| formula | space group | theory | result |
|---|---|---|---|
| orthorhombic Zn2TaN3 | Cmc2_1, orthorhombic | MACE-MPA-0 (machine-learned potential) | unit-cell volume (24 atoms) 310.2 Å³ |
| orthorhombic Nb3B4 | Immm, orthorhombic | HSE06 | unit cell volume 144.5 Å³; number of atoms in the cell 14 |
| double perovskite Ca2AlNbO6 | - | r2SCAN | volume of the unit cell (Z = 2) 221.0 Å³ |
| monoclinic BaSr2TeSe2 | Cc, monoclinic | HSE06 | conventional cell volume (Z = 4) 841.2 Å³ |
| monoclinic SrBi2O4 | C2/m, monoclinic | rVV10 | unit cell volume (28 atoms) 517.9 Å³; volume per atom 18.50 Å³ |
| orthorhombic CdGa | Pnma, orthorhombic | PET-OMAD-S (machine-learned potential) | unit cell volume (8 atoms) 163.0 Å³; volume per atom 20.38 Å³ |
| Li2NiSi | F-43m | r2SCAN | volume of the unit cell (16 atoms) 182.1 Å³ |
| Ba2Sr2Se3Te | Pmmm | HSE06 | unit-cell volume 285.2 Å³; number of atoms in the cell 8 |
| BaTiV2O8 | C2/m | r2SCAN | conventional cell volume (Z = 2) 368.2 Å³ |
| tetragonal Li2BaBr4 | I-42m, tetragonal | r2SCAN+rVV10 | unit-cell volume (14 atoms) 395.8 Å³ |
| monoclinic BiGaGeO5 | C2/c, monoclinic | r2SCAN | unit cell volume 391.0 Å³; number of formula units Z 4 |
| monoclinic KBi5Nb4O18 | Cm, monoclinic | r2SCAN+rVV10 | unit cell volume (56 atoms) 758.8 Å³ |
| hexagonal RhAl3 | P6_3/mmc, hexagonal | r2SCAN | unit cell volume 121.4 Å³; number of formula units Z 2; volume per atom 15.18 Å³ |
| monoclinic Rb2InGaAs2O | Cm, monoclinic | PET-OMAD-S+D3(BJ) (machine-learned potential) | volume of the conventional unit cell 335.8 Å³; number of atoms in the cell 14; volume per atom 23.99 Å³ |
| cubic Y3ScO | Pm-3m, cubic | r2SCAN | cell volume (5 atoms) 116.1 Å³; volume per atom 23.21 Å³ |
| orthorhombic ScInS3 | Cmc2_1, orthorhombic | HSE06+D3 | volume of the conventional unit cell (Z = 4) 446.8 Å³; volume per atom 22.34 Å³ |
| monoclinic Au3PdSn4 | P2/m, monoclinic | PBE | cell volume (8 atoms) 183.9 Å³; volume per atom 22.99 Å³ |
| cubic Ti | Im-3m, cubic | r2SCAN | conventional cell volume 34.44 Å³; number of atoms in the cell 2 |
| rhombohedral LiNO3 | R32, rhombohedral | r2SCAN0 | volume of the unit cell (hexagonal axes, Z = 3) 147.0 Å³; volume per atom 9.802 Å³ |
| tetragonal Y2TaNbSn2 | P-4m2, tetragonal | SCAN | volume of the conventional unit cell (6 atoms) 141.5 Å³; volume per atom 23.59 Å³ |
| tetragonal BaAl2PtAu | I4mm, tetragonal | MACE-MPA-0 (machine-learned potential) | volume of the conventional unit cell 232.0 Å³; number of atoms in the cell 10; volume per atom 23.20 Å³ |
| AuCl3 | P21/c | PET-MAD-S 1.6+D3(BJ) (machine-learned potential) | cell volume V (Z = 4) 408.9 Å³ |
| orthorhombic AgGaTeSe | I2_12_12_1, orthorhombic | r2SCAN | unit-cell volume (Z = 4) 443.0 Å³ |
| orthorhombic UPS | Pmma, orthorhombic | r2SCAN | unit cell volume 243.1 Å³; number of formula units Z 4 |
| rhombohedral LaSc2LuO6 | R32, rhombohedral | PBE | unit cell volume (hexagonal axes, 30 atoms) 390.4 Å³ |
| cubic Be4Se3S | P-43m, cubic | PET-OMAD-S (machine-learned potential) | unit cell volume 129.4 Å³; number of formula units Z 1 |
| monoclinic Mg4CdHgZn2Se8 | Pm, monoclinic | PBEsol | unit-cell volume 412.7 Å³; number of formula units Z 1 |
| rhombohedral Sn5STe4 | R-3m, rhombohedral | PET-OMat-S (machine-learned potential) | unit cell volume (hexagonal axes) 932.6 Å³; number of formula units Z 3 |
| orthorhombic CuInSbS4 | Imma, orthorhombic | r2SCAN | unit-cell volume (Z = 4) 596.0 Å³; volume per atom 21.29 Å³ |
| wurtzite CdS | - | PBEsol | cell volume (Z = 2) 99.27 Å³ |
| orthorhombic NaLaHf2O6 | Amm2, orthorhombic | PBEsol | unit cell volume (Z = 2) 274.0 Å³ |
| monoclinic NaCu3S2 | C2/m, monoclinic | HSE06 | cell volume 429.6 Å³; number of formula units Z 4 |